formula, space group, system, functional, remark, result
TiCoB, P-62m, -, r²SCAN, -, ΔEf -0.68 eV atom⁻¹
2H-MoS2, P63/mmc, Nb on Mo's site, r2SCAN+rVV10 with HSE06 band edges, "The perfect crystal gains by a distortion that a defect or a carrier set off in another calculation, so it is probably unstable at 0 K, and these numbers are for the undistorted form", (0/−) defect level above the top of the valence band 0.09 eV; (0/−) defect level below the bottom of the conduction band 1.35 eV
GdAl (010), Pbcm, "Gd-terminated, with Al beneath", r²SCAN, -, surface energy σ 1.23 J m⁻²
Sr2Ca(PO4)2, R-3m, -, r²SCAN, -, "bulk modulus divided by modulus of rigidity 1.99; longitudinal elastic wave velocity (vl) 6.37 km s⁻¹; shear wave velocity 3.49 km s⁻¹; Debye velocity 3.89 km s⁻¹; ΘD 501 K; κph,min 1.4 W/(m·K)"
KSnCl₃, Pnma, -, r2SCAN+rVV10, -, electric field gradient (EFG) Vzz at potassium nuclei 1.25 ×10²¹ V/m²; η of the EFG at K 0.77; unsigned quadrupole coupling constant (QCC) of K 1.82 MHz; highest nuclear quadrupole resonance frequency of potassium 0.995 MHz; electric field gradient (EFG) Vzz at tin nuclei -16.6 ×10²¹ V/m²; η of the EFG at Sn 0.27
BaTb₂S₄, Pnma, "Mg_Tb defect, 4c site at fractional coordinates (0.07, 0.25, 0.39), growth optimized for forming this defect", r2SCAN+rVV10 with HSE06 band edges, further charges may be stable, E_form at the VBM (q = +1) 0.81 eV; E_form at the VBM (q = -1) 1.74 eV
Fr₂TlAgI₆, Fm-3m, -, HSE06, -, calculated band gap with SOC 0.00 eV
SrRh₂GaGe, P4/nmm, -, r²SCAN, -, strontium 4d density of states at the Fermi energy per eV per strontium atom 0.33; rhodium 4d density of states at the Fermi energy per eV per rhodium atom 0.36; gallium 4s density of states at the Fermi energy per eV per gallium atom 0.064; gallium 4p density of states at the Fermi energy per eV per gallium atom 0.42; germanium 4s density of states at the Fermi energy per eV per germanium atom 0.044; germanium 4p density of states at the Fermi energy per eV per germanium atom 0.26